DFT results

Al8Ge in I4/mmm by SCAN+rVV10 => conventional cell volume 292.7 Å³, number of atoms in the cell 18